First-principles data

| Compound | Symmetry | Case | Functional | Result |
|---|---|---|---|---|
| Ca₃H₃Cl | P4/nmm | (001) slab | DFT-r2SCAN | E_surf 0.14 J m-2 |
| Sc₂PtCuAl₄ | Amm2 | - | DFT-r2SCAN | bulk elastic modulus 116 GPa |
| Li₂Cr(PO₄)₂ | Cc | - | r2SCAN+U | effective mass of holes in the b direction 2.5 m₀; hole effective mass along a 3.1 m₀ |
| C14 HfFe₂ | P6₃/mmc | - | r2SCAN with spin-orbit coupling in second variation | orbital moment m_L of the most magnetic atom calculated with r²SCAN 0.039 μ_B |
| Ag₃Te₂ | P4mm | - | r2SCAN+rVV10 | reflection dip wavelength λ_dip 690 nm; reflectance R(λ_dip) 15 % |
| Mg₂Ir₅SiB₂ | P4/mbm | holes in the valence band | HSE06 with spin–orbit coupling | thermoelectric power (TEP) at 900 K with doping of 1e+18 per cubic centimetre 10 μV K⁻¹; thermoelectric power (TEP) at 900 K with doping of 1e+19 per cubic centimetre 10 μV K⁻¹; thermoelectric power (TEP) at 900 K with doping of 1e+20 per cubic centimetre 9 μV K⁻¹ |
| Y₃MoB₇ | Cmcm | - | DFT-r2SCAN | elastic constant C11 331 GPa; elastic constant C12 90.2 GPa; elastic constant C13 81.0 GPa; elastic constant C22 318 GPa; elastic constant C23 88.9 GPa; elastic constant C33 385 GPa |
| LaFeRhGe2 | I-4m2 | (001) surface, ending in half a plane of La over Ge | DFT-r2SCAN | outward displacement of the outermost La atoms relative to the slab centre -0.47 Å |
| Mg₄AgIn₇ | C2/m | - | r2SCAN+rVV10 | atomic volume 22.5 Å³/atom |
| CsNdHgTe₃ | Cmcm | - | r2SCAN+rVV10 | formation energy per atom -1.21 eV per atom |
| MgFe₂Ti₂Sn(PO₄)₆ | R3 | gap: HSE06, wavelength: 589, thickness: 500 | r2SCAN+U with independent particles and HSE06's gap, at 589 nm | refractive index n at 589 nm (below the direct band gap) 1.94; refractive-index anisotropy Δn at 589 nm (when below the direct energy gap) 0.081 |
| WMo₂O₆ | P4₂/mnm | - | r2SCAN+U and PBEsol+U | ε_s 18.0 |
| Ca₂Ta₈C₉ | R-3m | - | DFT-r2SCAN | total magnetic moment per atom 0.00 Bohr magnetons per atom |
| Tl2CuNbS4 | Fddd | - | DFT-r2SCAN | r2SCAN band gap without spin-orbit coupling 1.77 eV |
| Sc4Bi3Te | Cmmm | (110) surface, ending in half a plane of BiTe over 2 Sc | r2SCAN+rVV10 | work function Φ 4.57 eV |
| BiTaO4 | Pnna | at 600 K | DFT-r2SCAN | lattice thermal conductivity (k_L) 2.1 W m-1 K-1; isotopically pure κ_ph 2.1 W m-1 K-1; lattice contribution to the thermal conductivity with 100 nm grains 1.9 W m-1 K-1; phonon thermal diffusivity D_ph 0.75 mm²/s; volumetric specific heat at constant volume 2.78 MJ/(m³ K); specific-heat-weighted anharmonic phonon linewidth in percent of frequency 6.3 |